Calculated properties

rVV10 gives S2 Sn1 (space group P2_1, monoclinic) a unit cell volume (12 atoms) of 348.8 Å³. r²SCAN predicts that Hg5 Mg1 Se1 Te5 (space group P3m1, trigonal) has a volume of the conventional unit cell (Z = 1) of 408.6 Å³. r²SCAN gives Ba2 Br1 F5 Sn1 (space group P4mm, tetragonal) a unit-cell volume of 181.0 Å³ and a number of formula units Z of 1. PBEsol gives Nb2Zr2CN (space group P4mm) a volume of the conventional unit cell of 88.56 Å³ and a number of formula units Z of 1. HSE06 predicts that spinel CdGa2O4 (space group Fd-3m) has a cell volume V (56 atoms) of 638.4 Å³ and a volume per atom of 11.40 Å³. r²SCAN predicts that SrCdGeSe4 (space group Ama2) has a cell volume V (Z = 4) of 793.2 Å³ and a volume per atom of 28.33 Å³. r2SCAN+rVV10 gives B2 O3 (space group C2, monoclinic) a unit cell volume (Z = 8) of 641.2 Å³ and a volume per atom of 16.03 Å³. r²SCAN predicts that Fe1 Zr2 (space group Pnma, orthorhombic) has a unit cell volume (Z = 4) of 228.6 Å³. PET-OMat-S (machine-learned potential) predicts that Al1 As3 Ga1 In1 (space group P3m1, trigonal) has a unit cell volume (Z = 1) of 153.6 Å³ and a volume per atom of 25.60 Å³. r2SCAN+rVV10 gives Fe2 In1 Nb1 (space group P3m1, trigonal) a cell volume V (20 atoms) of 330.2 Å³. MS-B86bl predicts that Au1 In3 Sb4 (space group P4/mmm, tetragonal) has a unit-cell volume of 213.7 Å³ and a number of formula units Z of 1. r2SCAN+U+rVV10 gives O14 Sn5 Ti5 (space group P1, triclinic) a volume of the conventional unit cell of 326.6 Å³, a number of atoms in the cell of 24 and a volume per atom of 13.61 Å³. PBEsol gives Au2 Co1 Cu1 Sn4 (space group P2/m, monoclinic) a cell volume V of 156.1 Å³ and a number of atoms in the cell of 8. HSE06 gives C1 N2 Zn1 (space group R-3m, rhombohedral) a unit cell volume (hexagonal axes, Z = 3) of 129.2 Å³. PBEsol gives Hf4 Sn1 Zn1 (space group C2/m, monoclinic) a cell volume (Z = 2) of 242.6 Å³. PBEsol predicts that La4Pd5In (space group P4/mmm) has a volume of the unit cell (Z = 1) of 223.1 Å³.